Calculated properties

| Formula | Space group | System | Theory | Remark | Surface ionization energy [eV] |
|---|---|---|---|---|---|
| low clinoenstatite magnesium metasilicate(110) surface | - | - | r²SCAN+rVV10 | - | 7.2 |
| barium antimonate(10-11) surface | P-31m, no. 162 | terminated by 2 O over Sb, from the bulk band edges | r2SCAN | - | 7.7 |
| delafossite AgLuO₂(01-12) surface | - | terminated by O over LuAg, from the bulk band edges | r2SCAN | - | 5.5 |
| CsBC3BrF9 | P213 | (210) surface, ending in F (out of CsBF2) over F (out of CF4), CF (out of C2F), F (out of 4 F), F, C, F (out of BF), B (out of BF), CsBr2F2, F, CF, 3 F (out of 4 F), C (out of C2F), CF3 (out of CF4), CsBF2, C2F2, CsBF (out of CsBF2) and CF4, from the bulk band edges | r2SCAN | - | 8.0 |
| Hg₂MgTe₃(110) surface | Cmc2₁, no. 36 | terminated by MgHgTe₂ over MgHgTe₂, from the bulk band edges | r²SCAN+rVV10 | - | 5.4 |
| C₇H₁₂Li₂O₁₁S(001) surface | P-1, no. 2 | terminated by 2 H over half a plane of H and 2 O, from the bulk band edges | HSE06 | - | 5.4 |
| HfSnS4 | Pmc21 | sheet, 1 layer | r²SCAN+D3(BJ) | - | 6.9 |
| MnSn4Te5 | I4 | (110) surface, ending in Sn over Te, from the bulk band edges | HSE06 | - | 4.2 |
| Sr2HfTe4 | Pbam | (001) surface | r²SCAN+rVV10 | - | 5.1 |
| Sr2ZnGe2OS6 | P-421m | (100) surface, ending in S over Sr, from the bulk band edges | r2SCAN | - | 7.1 |
| Li2EuGeS4 | I-42m | (110) surface, ending in half a plane of Li over S, from the bulk band edges | r2SCAN | - | 3.3 |
| CdZn3Te4 | P-43m | (110) surface, ending in CdZnTe2 over Te, from the bulk band edges | HSE06 | - | 5.6 |
| AlSiP₃(100) surface | Pnma, no. 62 | film 8.8 angstroms in thickness | PBEsol+D3(BJ) | doubtful: the cells may differ in a second way, such as a distortion that only some of them made, so their differences needn't come from the stated change | 4.8 |
| sodium iron double molybdate(100) surface | C2/c, no. 15 | terminated by O over MoO and O, from the bulk band edges | HSE06 | - | 10.5 |
| Rh₅Ta₄Sb₅(312) surface | I-4, no. 82 | terminated by Ta₂RhSb₃ (out of Ta₄Rh₃Sb₄) over Rh (out of RhSb) and Rh, from the bulk band edges | HSE06 | - | 5.1 |
| IrSnCuS₄(100) surface | Imma, no. 74 | terminated by half a plane of Sn over S, from the bulk band edges | r2SCAN | - | 5.2 |
| apatite-type Sr₁₀P₆O₂₄S(0001) surface | - | terminated by Sr over 3 O, from the bulk band edges | HSE06 | - | 4.6 |
| La2AgF8 | C2/m | (010) surface, ending in F over La, from the bulk band edges | HSE06 | - | 8.3 |
| Ca2Ge | Pnma | (001) surface, ending in Ca over Ge, from the bulk band edges | r2SCAN | - | 2.6 |
| Be₂Ge₂As₃P(11-1) surface | C2, no. 5 | terminated by As over BeGe, from the bulk band edges | HSE06 | - | 5.4 |
| pekovite (SrSi₂B₂O₈) | - | (001) surface, terminated by 2 Si over 3 O, from the bulk band edges | r2SCAN | - | 7.9 |
| nickel selenate(110) surface | Cmcm, no. 63 | terminated by O over Se and 2 O, from the bulk band edges | r²SCAN+U | - | 10.1 |
| VTaO₄(110) surface | C2/m, no. 12 | terminated by O over O and V, from the bulk band edges | HSE06 | - | 6.3 |
| Bi₂Ba₅O₁₀(010) surface | Cc, no. 9 | terminated by Ba₂O₂ over O, from the bulk band edges | r2SCAN | - | 4.2 |
| beta-silver aluminum oxide(100) surface | - | terminated by O over AgAl, from the bulk band edges | r2SCAN | - | 6.1 |
| lanthanum orthophosphate(001) surface | P2₁/c, no. 14 | terminated by half a plane of O over La, from the bulk band edges | HSE06 | - | 8.5 |
| beta-lead(II) fluoride(111) surface | - | terminated by F over Pb, from the bulk band edges | HSE06 | - | 7.5 |
| hexagonal potassium bismuthide(0001) surface | P6₃/mmc, no. 194 | film 21.7 angstroms in thickness | r2SCAN | - | 2.4 |
| Ir₃Si₇(211) surface | Im-3m, no. 229 | terminated by 4 Si over 2 Si, from the bulk band edges | r2SCAN | - | 5.0 |
| Zr₂Sc₂O₇(010) surface | C2/m, no. 12 | film 13.3 angstroms in thickness | HLE17 | - | 8.3 |
| NdP₅(110) surface | P2₁/m, no. 11 | terminated by NdP over P, from the bulk band edges | r2SCAN | 4f levels left out | 4.5 |
| barium thiocyanate(001) surface | C2/c, no. 15 | terminated by N over C, from the bulk band edges | HSE06 | - | 7.4 |